Formula	Symmetry	System	Method	Remark	ΔH_sol at saturation [eV]	Volume change ΔV [Å³ per solute atom]	Impurity magnetic moment [μB]
rock-salt HfN	Fm-3m	dilute Mn solute	DFT-r2SCAN	it replaces Hf	0.89	-1.1	4.0